First-principles data

At the r²SCAN+rVV10 level, amorphous La-Nb-O (cation ratio La:Nb = 58:42) (remark: a learned potential made the glass; this method failed its lab check; its conductivities tend to be low) shows a κ_AF at 100 K of 0.389 W/m·K, a κ_AF at 150 K of 0.511 W/m·K, a κ_AF at 200 K of 0.596 W/m·K, a κ_AF at 250 K of 0.656 W/m·K, a κ_AF at 400 K of 0.752 W/m·K and a κ_AF at 500 K of 0.782 W/m·K. At the r²SCAN+rVV10 level, amorphous gallium-silicon-antimony-tellurium (27 at.% Ga, 19 at.% Si, 8 at.% Sb and 46 at.% Te) (remark: a learned potential made the glass; this method failed its lab check; its conductivities tend to be low) shows a κ_AF at 600 K of 0.159 W/m·K. At the r²SCAN+rVV10 level, amorphous IZO (Zn:In = 68:32) (remark: a learned potential made the glass; this method failed its lab check; its conductivities tend to be low) shows a κ_AF at 600 K of 0.878 W/m·K. According to r²SCAN+rVV10, amorphous Al84La8Si8 oxide (remark: a learned potential made the glass; this method failed its lab check; its conductivities tend to be low) has a κ_AF at 600 K of 1.55 W/m·K. According to r²SCAN+rVV10, amorphous antimony-selenium-sulfur (39 at.% Sb, 27 at.% Se and 34 at.% S) (remark: a learned potential made the glass; this method failed its lab check; its conductivities tend to be low) has a κ_AF at 600 K of 0.184 W/m·K. At the r²SCAN+rVV10 level, amorphous Hf-La-Sr-O (cation ratio Hf:La:Sr = 59:32:9) (remark: a learned potential made the glass; this method failed its lab check; its conductivities tend to be low) shows a κ_AF at 600 K of 0.843 W/m·K. According to r²SCAN+rVV10, amorphous Zr-Ti-Pb-O (cation ratio Zr:Ti:Pb = 50:30:20) (remark: a learned potential made the glass; this method failed its lab check; its conductivities tend to be low) has a κ_AF at 100 K of 0.379 W/m·K, a κ_AF at 150 K of 0.547 W/m·K, a κ_AF at 200 K of 0.670 W/m·K, a κ_AF at 250 K of 0.757 W/m·K, a κ_AF at 400 K of 0.894 W/m·K and a κ_AF at 500 K of 0.936 W/m·K. According to r²SCAN+rVV10, amorphous germanium-tellurium-selenium (28 at.% Ge, 17 at.% Te and 55 at.% Se) (remark: a learned potential made the glass; this method failed its lab check; its conductivities tend to be low) has a κ_AF at 600 K of 0.140 W/m·K. According to r²SCAN+rVV10, amorphous Hf77Al15Zr8 oxynitride with 42% N (remark: a learned potential made the glass; this method failed its lab check; its conductivities tend to be low) has a κ_AF at 600 K of 0.977 W/m·K. At the r²SCAN+rVV10 level, amorphous Zr/La-doped SiO2 (12 cation % Zr and 5 cation % La) (remark: a learned potential made the glass; this method failed its lab check; its conductivities tend to be low) shows a κ_AF at 100 K of 0.424 W/m·K, a κ_AF at 150 K of 0.567 W/m·K, a κ_AF at 200 K of 0.665 W/m·K, a κ_AF at 250 K of 0.736 W/m·K, a κ_AF at 400 K of 0.867 W/m·K and a κ_AF at 500 K of 0.916 W/m·K. At the r²SCAN+rVV10 level, amorphous Si38As29Se33 (remark: a learned potential made the glass; this method failed its lab check; its conductivities tend to be low) shows a κ_AF at 100 K of 0.147 W/m·K, a κ_AF at 150 K of 0.162 W/m·K, a κ_AF at 200 K of 0.171 W/m·K, a κ_AF at 250 K of 0.175 W/m·K, a κ_AF at 400 K of 0.181 W/m·K and a κ_AF at 500 K of 0.183 W/m·K. According to r²SCAN+rVV10, amorphous Al56Si44 oxynitride with 44% N (remark: a learned potential made the glass; this method failed its lab check; its conductivities tend to be low) has a κ_AF at 600 K of 1.67 W/m·K. At the r²SCAN+rVV10 level, amorphous Ti62Bi17Te21 oxide (remark: a learned potential made the glass; this method failed its lab check; its conductivities tend to be low) shows a κ_AF at 600 K of 0.928 W/m·K. At the r²SCAN+rVV10 level, amorphous germanium-antimony-tellurium (13 at.% Ge, 14 at.% Sb and 73 at.% Te) (remark: a learned potential made the glass; this method failed its lab check; its conductivities tend to be low) shows a κ_AF at 600 K of 0.153 W/m·K. According to r²SCAN+rVV10, amorphous (Zr0.42Hf0.32Si0.26)O2 (remark: a learned potential made the glass; this method failed its lab check; its conductivities tend to be low) has a κ_AF at 600 K of 0.926 W/m·K. At the r²SCAN+rVV10 level, amorphous IZO (Zn:In = 53:47) (remark: a learned potential made the glass; this method failed its lab check; its conductivities tend to be low) shows a κ_AF at 600 K of 0.870 W/m·K.